First-principles data

r2SCAN+U ΔSCF, scaled to measurement predicts that Rb₂CaH₄ (I4/mmm, #139) has an estimated energy of Ce³⁺'s lowest 4f-5d absorption of 2.19 eV.
HSE06 predicts that ordered In₀.₂₅Ga₀.₂₅Al₀.₅P₀.₅Sb₀.₅ (P2, #3) has a formation energy of -0.34 eV per atom.
r²SCAN predicts that CdGa₄P₄S (R3m, #160) (temperature: 300) has a lattice thermal conductivity in its best direction at 300 K by the Boltzmann equation in r2SCAN of 28.95 W/(m K), a mean lattice thermal conductivity with one isotope of each element at 300 K by the Boltzmann equation in r2SCAN of 24.46 W/(m K), a share of the heat-carrying phonons' scattering that is by four-phonon collisions at 300 K by the Boltzmann equation in r2SCAN of 13.8 %, a free path beyond which half of the heat is carried at 300 K by the Boltzmann equation in r2SCAN of 144.8 nm, a lattice thermal conductivity along a at 300 K by the Boltzmann equation in r2SCAN of 28.95 W/(m K) and a lattice thermal conductivity along b at 300 K by the Boltzmann equation in r2SCAN of 28.95 W/(m K).
r2SCAN and r2SCAN+rVV10 predicts that Ag₄TiTe₄ (I4̄2m, #121) has a highest polar longitudinal frequency of 255 cm-1.
r2SCAN + spin-orbit coupling predicts that C₁₃H₁₆N₄O₃ (P1̄, #2) has a r2SCAN gap with the coupling of 3.93 eV.
r2SCAN+rVV10 shifted to the HSE06 gap predicts that CsPbRhCl₆ (P312, #149) has an onset of direct absorption at 1 per μm of 3.11 eV, a calculated onset above band gap of 0.12 eV, an onset of direct absorption at 10 per μm of 4.96 eV, a direct absorption at 589 nm of 0.00 per μm and an efficiency of an ideal solar cell 0.5 μm thick by direct absorption of 2.2 %.
r2SCAN+rVV10 gives C₇HClKNO₄ (P2₁/c, #14) an energy above hull of 339 meV/atom, a cohesive energy of 5.55 eV/atom and a density of 2.01 g/cm³.
HSE06 gives LiLaOS (P4/nmm, #129) a calculated band gap of 4.17 eV.
r2SCAN+U predicts that CeEuAl₃O₇ (Cmm2, #35) has an energy above hull of 0.0 meV/atom and a density of 5.00 g/cm³.
r2SCAN-L predicts that Ba₂LuFeO₆ (Fm3̄m, #225) (remark: not the ground state) has a largest spin moment on one atom of 2.299 μB.
MACE-MPA-0 (machine-learned potential) predicts that TiTaNbCo (F-43m) (on the lattice of TiTaMoCo) has a bulk modulus of 261 GPa.
r²SCAN gives Li2BeSiO4 (C2221) an electronic permittivity of 2.63, an ionic permittivity of 3.76, a refractive index of 1.62, a birefringence of 0.022, a reflectance below the gap of 0.056 and an electronic polarisability of 6.05 Å³ per formula unit. Experiment gives Li2BeSiO4 (liberite, Pc) a refractive index of 1.622 (at 589 nm, least principal value).
PBE0 predicts that tetragonal EuVO₄ (I4₁/amd, #141) (geometry optimized with r2SCAN) has a calculated band gap of 4.25 eV.
HSE06 predicts that GeO (Pmn21) has a calculated least direct gap of 2.54 eV and a calculated band gap with spin-orbit coupling of 1.61 eV.
r²SCAN predicts that Ca₄Ag₃Ga (P4/mmm, #123) has a unscreened plasma energy of free electrons of 5.46 eV, a least unscreened plasma energy over polarisations of 4.71 eV, a lowest plasmon of 10.48 eV, a plasmonic quality −ε1/ε2 at 633 nm of 1.2, a sunlight absorbed by an opaque piece of 29 % and a daylight through a 10 nm film of 50 %.
r²SCAN predicts that LaMg4 (Immm) has a resistivity times mean free path along worst axis of 22.3 ×10⁻¹⁶ Ω m².
r²SCAN gives CuMg₂(AsO₄)₂ (P1̄, #2) a bulk modulus of 80 GPa.
r²SCAN gives La3Pt2Sn3 (Cmcm) an interband ε2 (0.5 eV) of 27, an interband ε2 (0.75 eV) of 34, an interband ε2 (1 eV) of 23, an interband ε2 (1.25 eV) of 21, an interband ε2 (1.5 eV) of 19 and an interband ε2 (2 eV) of 18.
HSE06 predicts that the LaNiGe (112̄0) surface (P6₃/mmc, #194) (6.2 Å slab) has a density of states within about 0.2 eV of the Fermi level of 0.768 states/eV per atom.
r²SCAN predicts that Ca₃In₄Ge₂ (P6̄2m, #189) has a resistivity times mean free path along worst axis of 23.8 ×10⁻¹⁶ Ω m².
r2SCAN+rVV10 predicts that cubic ScPt₃(111) on a trigonal Sb₂Te(0001) substrate has a work of separation of 1.77 J/m², a shortest distance across of 2.54 Å and a contact potential of 0.52 eV.
r²SCAN gives Er₂Cu(SO₄)₂(TeO₃)₂ (P1̄, #2) (at 300 kelvin) a median free path (heat carriers) of 21 nm, a median speed (heat carriers) of 2.4 km/s and a median lifetime (heat carriers) of 7.8 ps.
r²SCAN predicts that Li₂PbUO₆ (R3, #146) has a mean Bader charge (Li) of 0.91 e, a mean Bader charge (Pb) of 2.19 e, a mean Bader charge (U) of 3.01 e and a mean Bader charge (O) of -1.17 e.
r²SCAN predicts that Sc2Pt2Si (C2/c) has a states at the Fermi level per eV per atom of its element (Sc 3d) of 0.62, a states at the Fermi level per eV per atom of its element (Pt 5d) of 0.12 and a states at the Fermi level per eV per atom of its element (Si 3p) of 0.27.
r²SCAN predicts that Cu₂NiSnSe₄ (C2, #5) has a states at the Fermi level per eV per atom of its element (Cu 3d) of 0.052, a states at the Fermi level per eV per atom of its element (Ni 3d) of 0.39, a states at the Fermi level per eV per atom of its element (Sn 5s) of 0.014, a states at the Fermi level per eV per atom of its element (Sn 5p) of 0.032 and a states at the Fermi level per eV per atom of its element (Se 4p) of 0.067.
r²SCAN gives YCo₂CP (Cmcm, #63) a states at the Fermi level of 0.54 per eV per atom.
r²SCAN predicts that the DyCu₄Ag (100) surface (F4̄3m, #216) (terminated by half a layer of Ag, with 2 Cu beneath) has a work function of 4.28 eV.
r2SCAN + spin-orbit coupling gives electrons in In2Te3 (Cc) (remark: The undoped crystal's own electrons and holes change the coefficient by 10 μV/K or more up to 10¹⁸ per cm³ at 900 K, and the second set's often at heavier doping and lower temperature too. Those values hang on the gap, and on giving electrons and holes the same relaxation time. r2SCAN usually makes a gap too narrow. HSE06 gives these bands a gap of 1.03 eV) a highest power factor over relaxation time (with a coefficient of at least 100 microvolt per K, 300 K) of 1.4 ×10¹⁰ W/(m K² s).
r²SCAN predicts that Y2Zn (I4/mmm) has a plasma frequency of 2.56 eV, a rms Fermi velocity of 2.85 ×10⁵ m/s, a resistivity times mean free path of 22.7 ×10⁻¹⁶ Ω m², a lowest plasma frequency of 2.09 eV, a highest plasma frequency of 2.76 eV and a resistivity times mean free path along best axis of 19.9 ×10⁻¹⁶ Ω m².
HSE06 gives CaBi2O4 (R-3m) a calculated layer band gap of 3.91 eV.
r2SCAN+rVV10 predicts that Sr5Ag2Bi5 (C2/m) has a resistivity times mean free path along worst axis of 142 ×10⁻¹⁶ Ω m².
r2SCAN+rVV10 predicts that Li2PoBr6 (P-31m) has a mean Bader basin volume (Li) of 3.9 Å³, a mean Bader basin volume (Po) of 20.7 Å³ and a mean Bader basin volume (Br) of 37.1 Å³.